First-principles data

crystal  space group  functional  result
monoclinic Li4NbO6Y  C2  PBEsol  cell volume 242.0 Å³; number of atoms in the cell 24
tetragonal AgFSeSr  P4/nmm  PBE  volume of the unit cell 165.4 Å³; number of formula units Z 2